compound	space group	theory	magnetic moment [μB/formula unit]
tetragonal GaZn2AgO4	I-42m	HSE06	0.00